Formula & Symmetry & Functional & Remark & Result \\
\hline
Ru$_{5}$Ni & #187 & r2SCAN & - & cell volume 78.56 Å³; number of atoms in the cell 6 \\
Sr$_{4}$Ga$_{2}$PN & #38 & MACE-MPA-0 (machine-learned potential) & - & cell volume 455.4 Å³; number of atoms in the cell 16 \\
Nb$_{4}$Ni & #69 & HSE06 & - & cell volume (Z = 4) 325.5 Å³; volume per atom 16.28 Å³ \\
Rh$_{3}$Te$_{8}$ & #148 & r2SCAN+rVV10 & - & cell volume (hexagonal axes, Z = 3) 808.5 Å³ \\
MgTi$_{4}$Mn$_{2}$ & #139 & r2SCAN & - & cell volume (14 atoms) 240.5 Å³ \\
Ta$_{3}$PbS$_{6}$ & #193 & MACE-MPA-0 (machine-learned potential) & - & cell volume (20 atoms) 450.3 Å³ \\
Sn3Si7 & Imm2 & HSE06 & - & cell volume (20 atoms) 480.1 Å³; volume per atom 24.01 Å³ \\
SnSi$_{7}$ & #8 & GFN1-xTB (tight binding) & - & cell volume 368.0 Å³; number of formula units Z 2 \\
Pt$_{2}$Al$_{2}$GeO$_{5}$(OH) & #156 & r2SCAN+D4 & - & cell volume 121.2 Å³; number of formula units Z 1 \\
niobium oxyphosphate & #15 & WC & - & cell volume (Z = 4) 357.1 Å³ \\
ordered Hg$_{0.5}$Mg$_{0.5}$Se$_{0.5}$Te$_{0.5}$ & #115 & PBEsol & - & cell volume (8 atoms) 244.6 Å³ \\
Zr$_{3}$Bi & #194 & PET-OMat-S (machine-learned potential) & - & cell volume (8 atoms) 185.0 Å³ \\
Mn$_{2}$FeIr$_{2}$CoAl$_{2}$ & #115 & PET-OMat-S (machine-learned potential) & - & cell volume (Z = 1) 102.0 Å³ \\
Rb$_{2}$TcIBr$_{5}$ & #107 & r2SCAN+rVV10 & - & cell volume 592.4 Å³; number of atoms in the cell 18 \\
Mn$_{2}$Ru$_{5}$RhGa$_{4}$ & #8 & r2SCAN & not the ground state & cell volume 322.5 Å³; number of atoms in the cell 24 \\
Sr$_{4}$Ca$_{3}$Cd$_{4}$Sb$_{4}$Te$_{5}$ & #166 & r2SCAN+rVV10 & - & cell volume (hexagonal axes, 60 atoms) 1933 Å³; volume per atom 32.22 Å³ \\
WPdGe & #129 & rev-vdW-DF2 & - & cell volume 98.42 Å³; number of formula units Z 2 \\
MgGe$_{4}$Se$_{2}$ & #166 & r2SCAN+rVV10 & - & cell volume (hexagonal axes) 485.9 Å³; number of atoms in the cell 21 \\
LaZn & Pm-3m & rSCAN & - & cell volume (Z = 1) 52.88 Å³; volume per atom 26.44 Å³ \\
ZrCrTa$_{2}$C$_{4}$ & #12 & MACE-MPA-0 (machine-learned potential) & - & cell volume 176.3 Å³; number of atoms in the cell 16 \\
ScAuIn & #187 & PBEsol & - & cell volume (Z = 1) 59.94 Å³; volume per atom 19.98 Å³ \\
hcp rhenium & - & RPBE & - & cell volume 30.22 Å³; number of atoms in the cell 2 \\
cesium hexafluoroniobate & #160 & PBE & - & cell volume (hexagonal axes, 24 atoms) 909.6 Å³ \\
Y$_{2}$CrB$_{6}$C$_{4}$ & #55 & PBE & - & cell volume 241.8 Å³; number of atoms in the cell 26 \\
BAl2P2As & I-4m2 & PBEsol & - & cell volume (Z = 2) 215.4 Å³; volume per atom 17.95 Å³ \\
β-tin Si & I41/amd & r2SCAN & - & cell volume (4 atoms) 61.00 Å³ \\
zinc-blende ZnS & F-43m & PBEsol & - & cell volume 153.9 Å³; number of atoms in the cell 8 \\
TiCo & #221 & r2SCAN & - & cell volume 26.68 Å³; number of formula units Z 1 \\
Mg$_{2}$NiRh$_{4}$PtB$_{2}$ & #127 & r2SCAN & - & cell volume 253.4 Å³; number of formula units Z 2; volume per atom 12.67 Å³ \\
(O$_{2}$)Sb(Cl$_{2}$)F$_{6}$ & #2 & r2SCAN+rVV10 & - & cell volume (22 atoms) 354.6 Å³; volume per atom 16.12 Å³ \\
CaAgBi & #216 & r2SCAN & - & cell volume 333.5 Å³; number of atoms in the cell 12 \\
RuCo & #156 & PBE & - & cell volume 74.48 Å³; number of formula units Z 3 \\